K4Na2Si6O15 [C2/c], self-trapped electron
functional: r2SCAN meta-GGA
remark: no self-trapped carrier was found
polaron stabilization energy: 0.00 eV

C54 RuAl2, small hole polaron
functional: r2SCAN meta-GGA
remark: no self-trapped carrier was found
polaron stabilization energy: 0.00 eV

tetragonal Cu2BeSiTe4 [I-42m, #121], electron trapped by its own lattice distortion
functional: r2SCAN+rVV10
remark: no self-trapped carrier was found
polaron stabilization energy: 0.00 eV

Na3Ag3W2O6F6 [R-3], self-trapped electron
functional: r2SCAN meta-GGA
polaron stabilization energy: 0.44 eV
level depth from the CBM (E_CBM − E): 1.40 eV
strain energy of the distorted lattice: 0.96 eV

2H-BaNiO3, electron trapped by its own lattice distortion
functional: r2SCAN meta-GGA
polaron stabilization energy: 0.64 eV
level depth from the CBM (E_CBM − E): 1.58 eV
strain energy of the distorted lattice: 0.94 eV
hopping barrier: 0.14 eV

Ga2Te5 [I4/m], self-trapped hole
functional: r2SCAN+rVV10
remark: no self-trapped carrier was found
polaron stabilization energy: 0.00 eV

orthorhombic BaCa2(CO3)2F2 [Cmcm, #63], electron trapped by its own lattice distortion
functional: r2SCAN meta-GGA
polaron stabilization energy: 1.40 eV
level depth from the CBM (E_CBM − E): 3.89 eV
strain energy of the distorted lattice: 2.49 eV

tetragonal CsAgO [I4/mmm, #139], electron trapped by its own lattice distortion
functional: r2SCAN+rVV10
remark: no self-trapped carrier was found
polaron stabilization energy: 0.00 eV

hexagonal SrSnSi3O9 [P-6c2, #188], electron trapped by its own lattice distortion
functional: r2SCAN meta-GGA
polaron stabilization energy: 0.42 eV
level depth from the CBM (E_CBM − E): 2.21 eV
strain energy of the distorted lattice: 1.79 eV
hopping barrier: 0.40 eV

tetragonal Hg3CdS4 [I-42m, #121], small hole polaron
functional: r2SCAN+rVV10
remark: no self-trapped carrier was found
polaron stabilization energy: 0.00 eV

Hg6Si2O7 [C2/m], self-trapped hole
functional: r2SCAN meta-GGA
remark: no self-trapped carrier was found
polaron stabilization energy: 0.00 eV

TiO2(B) [C2/m, #12], small hole polaron
functional: r2SCAN meta-GGA
polaron stabilization energy: 0.63 eV
level energy relative to the VBM (E − E_VBM): 1.62 eV
strain energy of the distorted lattice: 0.99 eV

tetragonal Ga4GeSb2Te [I-42m, #121], small hole polaron
functional: r2SCAN+rVV10
remark: no self-trapped carrier was found
polaron stabilization energy: 0.00 eV

monoclinic BaGa2Si2O8 [C2/c, #15], small hole polaron
functional: r2SCAN meta-GGA
polaron stabilization energy: 1.00 eV
level energy relative to the VBM (E − E_VBM): 2.69 eV
strain energy of the distorted lattice: 1.69 eV

rhombohedral KZn2(BO3)Cl2 [R32, #155], small hole polaron
functional: r2SCAN meta-GGA
polaron stabilization energy: 0.42 eV
level energy relative to the VBM (E − E_VBM): 1.00 eV
strain energy of the distorted lattice: 0.58 eV

orthorhombic Ag2SiO3 [P212121, #19], electron trapped by its own lattice distortion
functional: r2SCAN meta-GGA
remark: no self-trapped carrier was found
polaron stabilization energy: 0.00 eV

MgSnSb2 [I-42d], self-trapped hole
functional: r2SCAN+rVV10
remark: no self-trapped carrier was found
polaron stabilization energy: 0.00 eV

monoclinic MgGeN2 [Cm, #8], electron trapped by its own lattice distortion
functional: r2SCAN meta-GGA
remark: no self-trapped carrier was found
polaron stabilization energy: 0.00 eV

triclinic CdCON2H4Cl2 [P-1, #2], electron trapped by its own lattice distortion
functional: r2SCAN+rVV10
polaron stabilization energy: 0.65 eV
level depth from the CBM (E_CBM − E): 2.20 eV
strain energy of the distorted lattice: 1.55 eV
hopping barrier: 0.42 eV

trigonal MgZnSe2 [P3m1, #156], electron trapped by its own lattice distortion
functional: r2SCAN+rVV10
remark: no self-trapped carrier was found
polaron stabilization energy: 0.00 eV

monoclinic RbLaW2O8 [C2/m, #12], small hole polaron
functional: r2SCAN meta-GGA
polaron stabilization energy: 0.74 eV
level energy relative to the VBM (E − E_VBM): 1.94 eV
strain energy of the distorted lattice: 1.20 eV

orthorhombic HgBeS2 [Pna21, #33], small hole polaron
functional: r2SCAN meta-GGA
remark: no self-trapped carrier was found
polaron stabilization energy: 0.00 eV

trigonal LiCaYBr6 [P-31c, #163], small hole polaron
functional: r2SCAN+rVV10
polaron stabilization energy: 0.63 eV
level energy relative to the VBM (E − E_VBM): 1.86 eV
strain energy of the distorted lattice: 1.23 eV

chalcopyrite ZnGeAs2, electron trapped by its own lattice distortion
functional: r2SCAN meta-GGA
remark: no self-trapped carrier was found
polaron stabilization energy: 0.00 eV